HfC in P63/mmc by r²SCAN → magnetic moment 0.00 μB/atom
C₈H₁₂I₂ in C2/c by r2SCAN+rVV10 → splitting of the top two valence bands 0.00 eV
Co₂(SeO₃)F₂ in Pnma by r2SCAN+U → largest atom-resolved magnetic moment 2.63 μB, saturation magnetic polarisation J_s 0.00 T, energy change from FM to the most stable non-FM ordering -10 meV per magnetic atom
Ba2IrAuGe in P4/nmm by r²SCAN → stiffness matrix element C11 89.8 GPa, stiffness matrix element C12 36.5 GPa, stiffness matrix element C13 23.1 GPa, stiffness matrix element C33 31.0 GPa, stiffness matrix element C44 3.3 GPa, stiffness matrix element C66 44.9 GPa
TiCu3Al in Cmcm by r²SCAN → nearest-neighbour Cu–Cu distance 2.47 Å, Cu–Al nearest-neighbor distance 2.56 Å, Ti–Cu nearest-neighbor distance 2.57 Å
BaCu2In in R-3m by r²SCAN → interband ε_2 at 3 eV 4.6, interband ε_2 at 5 eV 3.6
SnBiSb₂ in P4/mmm by r2SCAN+rVV10 → electronic DOS at the Fermi energy 0.52 per eV per atom
In₂GeTe in I4̄2d by r2SCAN+rVV10 → energy above the hull (EAH) 6 meV per atom, cohesion energy 3.18 eV atom⁻¹, volumetric mass density 5.54 g/cm3, formation energy with SOC -0.212 eV atom⁻¹
WSe₆ICl₆ in P1̄ by r2SCAN+U+rVV10 → stiffness matrix element C44 6.8 GPa, stiffness matrix element C55 9.0 GPa, stiffness matrix element C66 8.5 GPa, stiffness matrix element C14 -2.0 GPa, stiffness matrix element C15 0.9 GPa, stiffness matrix element C16 -1.6 GPa
BaAuGa2 in Cmcm, (001) surface, 7.2 Å film by WC → electronic density of states near the Fermi level (within about 0.2 eV) 0.534 states/eV per atom
V₂CdCl₆ in C2/m, sheet, 1 layer by HSE06 (remark: not the ground state) → largest atomic spin magnetic moment 2.645 μB
Fr₂NaScBr₂Cl₄ in I4/mmm by r²SCAN → enthalpy of formation -2.29 eV atom⁻¹
PtAgCuAl₃ in Pmm2 by PET-OMAD-S (machine-learned potential) → frequency of the lowest Γ-point optical mode (negative values denote imaginary frequencies) 81.43 1/cm
Sn3Ge in P-4m2, dilute Ga solute by r²SCAN (remark: it replaces Ge; with a chemical potential of 0.0 eV for the replaced atom) → heat of solution ΔH_sol from the pure element -0.12 eV
ThOs₂Ge₂ in I4/mmm by r2SCAN+DMFT at 600 K with a fixed double counting, paramagnetic → charge gap of the paramagnetic DMFT solution 0.0 eV, effective mass enhancement from dynamical mean-field theory 1.04, electronic specific heat coefficient γ per formula unit from dynamical mean-field theory 5.1 mJ/(mol K²), maximum DMFT instantaneous local moment √⟨m_z²⟩ 1.49 μB, maximum single-axis long-lived local moment of the paramagnetic phase from DMFT 0.05 μB
Zr₃GeCN in P3̄m1 by r²SCAN → volume 15.0 Å3/atom
CaBiO₃ in R3 by r²SCAN → splitting of the top two valence bands 1.36 eV
Ba₂La₂NiW₂O₁₂ in R3̄m by r2SCAN+U → energy above the hull (EAH) 20 meV per atom, volumetric mass density 7.69 g/cm3
TiCl3 in C2/c by r2SCAN+U+rVV10 → Pugh ratio (K/G) 1.71, longitudinal speed of sound 3.52 km/s, S-wave velocity V_S 2.02 km/s, mean sound velocity v_m 2.24 km/s, characteristic Debye temperature Θ 231 K, κ_L,min 0.50 W/mK
Dy(OH)2Cl in P21/m, electrons by r2SCAN+SOC → S (900 K, doping 1e+18 cm⁻³) -650 μV K⁻¹, S (900 K, doping 1e+19 cm⁻³) -452 μV K⁻¹, S (900 K, doping 1e+20 cm⁻³) -260 μV K⁻¹, S (900 K, doping 1e+21 cm⁻³) -103 μV K⁻¹
Rb₂MnSiS₄ in Fddd by r2SCAN+rVV10 → elastic shear modulus 10.4 GPa, Young's modulus of elasticity 26.4 GPa, ν 0.27, volumetric mass density 2.88 g/cm3, bulk modulus 18.7 GPa, elastic anisotropy index Aᵁ 0.87
CsLiSO4 in Pnma, N on O's site, site 4c at 0.27 0.25 0.73 by r2SCAN with HSE06 band edges (remark: The perfect crystal gains by a distortion that a defect or a carrier set off in another calculation, so it is probably unstable at 0 K, and these numbers are for the undistorted form) → zero-phonon transition energy for electron capture by the q = 0 defect 3.83 eV, E_rel (e⁻ capture at q = 0) 1.54 eV, mean phonon energy ħω for electron capture at q = 0 87 meV, classical electron capture barrier for charge state 0 0.85 eV, peak emission energy E_em for electron capture at charge 0 (if radiative) 2.29 eV, emission FWHM at 300 K for electron capture in charge state 0 0.89 eV
monoclinic hafnium(IV) oxide in P2₁/c, pair made of Lu on the Hf site and Sn on the Hf site by HSE06 (remark: shallow levels aren't counted) → highest stable charge state q_max 1 e, lowest stable charge state -3 e
ScZrGa₆ in P4/mmm by r²SCAN → enthalpy of formation -0.51 eV atom⁻¹
Ba₄BiTe₂Br in I4/mmm by r2SCAN+rVV10 → splitting of the top two valence bands 0.00 eV
Ti₅Si₄(001) [P4₁2₁2] on top of Cu(100) [Fm3̄m], fit 3 by r2SCAN+rVV10 → work of separation 3.34 J/m^2, closest atomic contact across the interface 2.25 Å, contact potential difference (CPD) -1.08 eV
Ba₂V₃O₉(100) surface in P2₁, terminated by O (out of 3 O), with 2 O (out of 3 O) and V beneath, from the bulk band edges by HSE06 → surface electron affinity 4.73 eV
Sc5Ir4Zn in P4/mmm, 193Ir Mössbauer spectrum by r²SCAN → average isomer shift relative to Ir metal 1.21 mm/s
Mn₄Sb₃ in C2/m by r²SCAN → volume 20.8 Å3/atom
gadolinium indate in R3̄c by TASK → magnetic moment 1.40 μB/atom
MgAu₂Ga in P6₃/mmc by r²SCAN → resistivity ρ at 300 K 8.6 μΩ-cm
Hg₂GeO₄ in Fddd, at 300 K by r2SCAN+rVV10 → percentage ratio of third-order to harmonic forces under classical thermal sampling 18, percentage contribution of four-phonon processes to the scattering of heat-carrying phonons 15, 100 × κ_C/(κ_P + κ_C) 9